First-principles data

DFT (r2SCAN) gives CaYCuAu (space group Amm2) an absorption cross section per particle volume (C_abs/V) for a small sphere immersed in water, 400 to 700 nm of 33 μm²/μm³ and an absorption cross section per particle volume (C_abs/V) for a small sphere immersed in water, 700 to 1350 nm of 4.7 μm²/μm³.